{"compound": "CaZn3Te4", "space_group": "Amm2", "method": "MACE-MPA-0 (machine-learned potential)", "volume of the unit cell (Z = 2) [Å³]": 560.2}
{"compound": "IrTa6Sb", "space_group": "Pm-3, No. 200", "method": "r2SCAN meta-GGA", "volume of the unit cell [Å³]": 141.6, "number of atoms in the cell": 8, "volume per atom [Å³]": 17.70}
{"compound": "IrPdNi2Si2Ge2", "space_group": "Pm", "method": "PET-OMat-S (machine-learned potential)", "volume of the unit cell [Å³]": 114.7, "number of formula units Z": 1, "volume per atom [Å³]": 14.34}
{"compound": "Pt2EuGe", "space_group": "Pnma, No. 62", "method": "PBE+U", "volume of the unit cell (Z = 4) [Å³]": 318.9}
{"compound": "RbB2F7", "space_group": "C2", "method": "r2SCAN0", "volume of the unit cell [Å³]": 382.4, "number of formula units Z": 2}
{"compound": "In2CdZnMg2", "space_group": "P-4m2, No. 115", "method": "DFT (PBEsol)", "volume of the unit cell [Å³]": 137.5, "number of formula units Z": 1, "volume per atom [Å³]": 22.92}
{"compound": "InB4As2P3", "space_group": "R3m, No. 160", "method": "r2SCAN meta-GGA", "volume of the unit cell (hexagonal axes) [Å³]": 448.4, "number of atoms in the cell": 30}
{"compound": "Ba2RbO6At", "space_group": "R-3, No. 148", "method": "HISS", "volume of the unit cell (hexagonal axes) [Å³]": 544.8, "number of formula units Z": 3, "volume per atom [Å³]": 18.16}
{"compound": "ordered Cd0.5Zn0.5Te", "space_group": "R3m, No. 160", "method": "MACE-MPA-0 (machine-learned potential)", "volume of the unit cell (hexagonal axes, 12 atoms) [Å³]": 398.8}
{"compound": "HfAl2PbO6", "space_group": "I-42m, No. 121", "method": "MACE-MPA-0 (machine-learned potential)", "volume of the unit cell (20 atoms) [Å³]": 214.1, "volume per atom [Å³]": 10.70}
{"compound": "Ba2Pd5Ag5", "space_group": "Pmmm", "method": "r2SCAN meta-GGA", "volume of the unit cell [Å³]": 249.0, "number of atoms in the cell": 12}
{"compound": "Sr2Zr2Sb2OF2", "space_group": "I4/mmm", "method": "r2SCAN meta-GGA", "volume of the unit cell [Å³]": 387.8, "number of formula units Z": 2, "volume per atom [Å³]": 21.54}
{"compound": "In2Ag3La", "space_group": "Cmmm, No. 65", "method": "HSE06 hybrid DFT", "volume of the unit cell [Å³]": 274.9, "number of atoms in the cell": 12}
{"compound": "CsBiMo2O8", "space_group": "P-3m1", "method": "PET-MAD-S 1.6 (machine-learned potential)", "volume of the unit cell [Å³]": 262.4, "number of atoms in the cell": 12}
{"compound": "Hg2Sc3La3C2", "space_group": "P-4m2, No. 115", "method": "DFT (PBEsol)", "volume of the unit cell [Å³]": 220.9, "number of formula units Z": 1}
{"compound": "Ca2ScWS3O3", "space_group": "P1", "method": "r2SCAN meta-GGA", "volume of the unit cell (10 atoms) [Å³]": 172.6}
{"compound": "Fe2W2O9", "space_group": "Cmc21", "method": "r2SCAN+U", "volume of the unit cell [Å³]": 730.1, "number of formula units Z": 4}
{"compound": "NiNbSi", "space_group": "Pnma, No. 62", "method": "r2SCAN meta-GGA", "volume of the unit cell [Å³]": 160.7, "number of atoms in the cell": 12, "volume per atom [Å³]": 13.39}
{"compound": "Ga5C4", "space_group": "P-1, No. 2", "method": "r2SCAN meta-GGA", "volume of the unit cell (Z = 6) [Å³]": 804.6}
{"compound": "Sc3RhCu2Ge3", "space_group": "Amm2", "method": "DFT (PBEsol)", "volume of the unit cell [Å³]": 285.2, "number of atoms in the cell": 18}
{"compound": "Y2BiO2", "space_group": "Amm2", "method": "r2SCAN meta-GGA", "volume of the unit cell [Å³]": 213.7, "number of formula units Z": 2}
{"compound": "VTaLi2O6", "space_group": "R3, No. 146", "method": "PET-OMat-S (machine-learned potential)", "volume of the unit cell (hexagonal axes, 30 atoms) [Å³]": 308.6}
{"compound": "SrPb3", "space_group": "Pm-3m", "method": "DFT (PBEsol)", "volume of the unit cell [Å³]": 121.2, "number of formula units Z": 1, "volume per atom [Å³]": 30.31}
{"compound": "SrSe4", "space_group": "Cmmm, No. 65", "method": "DFT (PBEsol)", "volume of the unit cell (Z = 2) [Å³]": 269.5, "volume per atom [Å³]": 26.95}
{"compound": "Zr2La2O7", "space_group": "C2/m, No. 12", "method": "SCAN+rVV10", "volume of the unit cell [Å³]": 394.2, "number of formula units Z": 2}
{"compound": "NbScO4", "space_group": "Pnc2, No. 30", "method": "r2SCAN+D3(BJ)-ATM", "volume of the unit cell (Z = 2) [Å³]": 139.2}
{"compound": "BaRuO3", "space_group": "P21/m", "method": "DFT (PBEsol)", "volume of the unit cell [Å³]": 135.8, "number of atoms in the cell": 10}
{"compound": "NiRh2YB", "space_group": "P4/mmm, No. 123", "method": "DFT (PBEsol)", "volume of the unit cell (Z = 1) [Å³]": 68.21}
{"compound": "AlAu6La2", "space_group": "P-3m1, No. 164", "method": "r2SCAN meta-GGA", "volume of the unit cell (Z = 1) [Å³]": 194.8, "volume per atom [Å³]": 21.64}
{"compound": "CoLi4F7", "space_group": "F-43m, No. 216", "method": "r2SCAN+U", "volume of the unit cell [Å³]": 559.7, "number of formula units Z": 4, "volume per atom [Å³]": 11.66}
{"compound": "RhCoP", "space_group": "F-43m, No. 216", "method": "r2SCAN meta-GGA", "volume of the unit cell [Å³]": 151.2, "number of atoms in the cell": 12}
{"compound": "ZnLaSi", "space_group": "P-6m2, No. 187", "method": "r2SCAN meta-GGA", "volume of the unit cell [Å³]": 67.86, "number of atoms in the cell": 3}